Calculated properties

## Sm3DyO6 (R-3)
DFT (r2SCAN) results
effective mass of conduction electrons within the a–b plane: 0.50 m₀
electron effective mass along the c axis: 0.43 m₀

## Rb2TeCl4F2 (C2/m)
r2SCAN+rVV10 results
b-axis electron effective mass: 0.43 m₀
effective mass of electrons at an angle of 2° to the crystallographic a axis: 2.9 m₀

## CsRbSiOSeS (C2/m)
r2SCAN+rVV10 results
effective mass of electrons at an angle of 9° to the crystallographic a axis: 0.30 m₀
electron effective mass me* at 9° from the (001) normal: 0.40 m₀
b-axis electron effective mass: 0.53 m₀

## Cs6Br2Cl3F (C2/m)
r2SCAN+rVV10 results
b-axis electron effective mass: 0.41 m₀
electron effective mass me* at 6° from the (001) normal: 0.42 m₀
effective mass of electrons at an angle of 6° to the crystallographic a axis: 0.44 m₀

## TlZnBr3 (P1)
r2SCAN+rVV10 results
effective mass of electrons at an angle of 14° to the crystallographic a axis: 0.43 m₀
me* (18° from [01−1]): 0.62 m₀
me* (10° from [011]): 1.2 m₀

## C14H12FNO2 (Pc)
r2SCAN+rVV10 results
b-axis electron effective mass: 21 m₀
electron mass 4° off the c-axis: 49 m₀

## CaAg2SiS4 (I222)
DFT (r2SCAN) results
electron effective mass along a: 0.22 m₀
electron effective mass along the c axis: 0.29 m₀
b-axis electron effective mass: 0.55 m₀

## Li2Pt(OH)6 (P-3)
r2SCAN+rVV10 results
effective mass of conduction electrons within the a–b plane: 1.8 m₀
electron effective mass along the c axis: 1.1 m₀

## Rb2Ni(SeO4)2·6H2O (P21/c)
r2SCAN+U results
effective mass of electrons at an angle of 6° to the crystallographic a axis: 0.60 m₀
electron effective mass me* at 6° from the (001) normal: 0.61 m₀
b-axis electron effective mass: 0.63 m₀

## Ba4FeRe2O12 (C2/m)
r2SCAN+U results
electron effective mass along a: 1.2 m₀
b-axis electron effective mass: 2.2 m₀
me* (⊥ ab): 14 m₀

## C5H13KN2O9P2 (P-1)
r2SCAN+rVV10 results
effective mass of electrons at an angle of 3° to the crystallographic b axis: 1.6 m₀
effective mass of electrons at an angle of 6° to the crystallographic a axis: 2.9 m₀

## Zn2TeSe (R3m)
r2SCAN+rVV10 results
effective mass of conduction electrons within the a–b plane: 0.14 m₀
electron effective mass along the c axis: 0.15 m₀